Measurements on GaAsO4 (hexagonal, P3121) find a density of 4.2 g/cm³. When GaAsO4 in I-4 (no spin) is calculated with r2SCAN meta-GGA, the ρ is 3.57 g/cm³ and the atomization energy per atom is 4.48 eV/atom.

Experiment gives Na2SO4 (Fddd) a density of 2.664 g/cm³ (given as specific gravity) and a cohesive energy of 2877.2 kJ/mol (enthalpy of atomisation at 298.15 K). When cubic Na2SO4 in Fd-3m is calculated with r2SCAN meta-GGA, the ρ is 3.01 g/cm³, the energy relative to the most stable decomposition products is 100 meV/atom and the atomization energy per atom is 4.22 eV/atom.

We ran r2SCAN meta-GGA on monoclinic MgTa2C3 in C2/m and found that its ρ is 10.39 g/cm³, its energy relative to the most stable decomposition products is 112 meV/atom, its atomization energy per atom is 7.09 eV/atom and its Fermi-level density of states is 0.15 per eV per atom.

Experiment gives Fe3O4 (cubic, Fd-3m) a density of 5.17 g/cm³ (298 K). We ran r²SCAN+U on Fe3O4 in P41 and found that its ρ is 5.11 g/cm³ and its energy relative to the most stable decomposition products is -33 meV/atom.

When tetragonal Ca3H3Cl in P4/nmm is calculated with r2SCAN meta-GGA, the ρ is 1.97 g/cm³ and the atomization energy per atom is 3.10 eV/atom.

When orthorhombic Sc2PtGe in Amm2 is calculated with r2SCAN meta-GGA, the ρ is 7.85 g/cm³, the energy relative to the most stable decomposition products is 16 meV/atom, the atomization energy per atom is 5.53 eV/atom and the Fermi-level density of states is 0.39 per eV per atom.

When tetragonal NiGe4 in I4/mmm is calculated with r2SCAN meta-GGA, the ρ is 6.78 g/cm³.

When hexagonal TiCrC2 in P63/mmc is calculated with DFT (PBEsol), the ρ is 5.80 g/cm³, the energy relative to the most stable decomposition products is 34 meV/atom and the Fermi-level density of states is 0.10 per eV per atom.

In the lab, TiP2 (phase not stated) shows a density of 4.272 g/cm³ (X-ray). When TiP2 in Pnma is calculated with r2SCAN meta-GGA, the ρ is 4.28 g/cm³, the atomization energy per atom is 4.70 eV/atom and the Fermi-level density of states is 0.20 per eV per atom.

When tetragonal Y2Pd3AuGe4 in P-4m2 is calculated with r2SCAN meta-GGA, the ρ is 8.76 g/cm³.

When CsCo20As6 in Cm is calculated with r2SCAN meta-GGA, the ρ is 6.83 g/cm³, the energy relative to the most stable decomposition products is 165 meV/atom, the atomization energy per atom is 4.13 eV/atom and the Fermi-level density of states is 0.69 per eV per atom.

When Nd2Mn3FeSi4 in P-4m2 is calculated with r2SCAN meta-GGA, the ρ is 6.01 g/cm³, the energy relative to the most stable decomposition products is -1 meV/atom and the Fermi-level density of states is 0.20 per eV per atom.

When tetragonal DyFe4Al8 in I4/mmm is calculated with r2SCAN meta-GGA, the ρ is 5.29 g/cm³, the energy relative to the most stable decomposition products is -28 meV/atom and the Fermi-level density of states is 0.47 per eV per atom.

We ran r²SCAN+rVV10 on Te0.51Sb0.18Se0.17Ge0.14 glass (remark: a learned potential made the glass) and found that its mass density is 5.426 g/cm³, its Young's modulus is 19.868 GPa, its average atomic coordination is 2.570, its mean nearest-neighbour bond distance is 2.708 Å and its ΔEf is -0.024 eV/atom.

We ran r2SCAN meta-GGA on orthorhombic Mo5N4 in Pmm2 and found that its ρ is 9.20 g/cm³, its atomization energy per atom is 5.70 eV/atom and its Fermi-level density of states is 0.45 per eV per atom.

When Sr2Y6SbSe7 in Fm-3m is calculated with DFT (PBEsol), the ρ is 5.73 g/cm³, the energy relative to the most stable decomposition products is 42 meV/atom and the Fermi-level density of states is 0.30 per eV per atom.

We ran r2SCAN meta-GGA on glassy Fe0.72Si0.14P0.07Ta0.07 (remark: a learned potential made the glass; some cells are partly ordered) and found that its mass density is 7.99 g/cm³.

We ran r2SCAN meta-GGA on orthorhombic CaMgSi in Pnma and found that its ρ is 2.24 g/cm³, its energy relative to the most stable decomposition products is -80 meV/atom and its atomization energy per atom is 3.32 eV/atom.

When tetragonal Ba15ZnZr10O35 in I-4 (no spin) is calculated with r2SCAN meta-GGA, the ρ is 6.08 g/cm³ and the atomization energy per atom is 6.44 eV/atom.

We ran r2SCAN meta-GGA on CaNi2 in I41/amd and found that its ρ is 4.92 g/cm³, its atomization energy per atom is 3.78 eV/atom and its Fermi-level density of states is 0.802 per eV per atom.

We ran r²SCAN+rVV10 on amorphous Hf65Zr19Y11Ti5 oxide (remark: a learned potential made the glass) and found that its mass density is 8.04 g/cm³.

When trigonal Zr3Re2Ga in P-3m1 is calculated with r2SCAN meta-GGA, the ρ is 10.93 g/cm³ and the Fermi-level density of states is 0.40 per eV per atom.

When monoclinic InScGe2O7 in C2 (C2 order with 33% unlike pairs) is calculated with r2SCAN meta-GGA, the ρ is 4.932 g/cm³, the mean nearest-neighbor separation is 1.815 Å, the cell length a is 10.66 Å, the unit-cell edge length b is 8.793 Å, the unit-cell edge length c is 6.613 Å and the angle between the a and c axes of the conventional cell is 115.1 degrees.

When Sr2MgGe3 in Pnma is calculated with r2SCAN meta-GGA, the ρ is 4.25 g/cm³, the energy relative to the most stable decomposition products is 61 meV/atom, the atomization energy per atom is 3.37 eV/atom and the Fermi-level density of states is 0.42 per eV per atom.